With r2SCAN+rVV10, we obtain for Fd-3m ZnGa2O4(100) on Fm-3m Pd(100) (remark: this method missed its lab check) an out-of-plane ε∞ of the film of 3.89.

Calculations on rhombohedral LaAlO3(01-12)/cubic Ni(100) with r2SCAN+rVV10 (remark: this method missed its lab check) yield an out-of-plane ε∞ of the film of 4.43.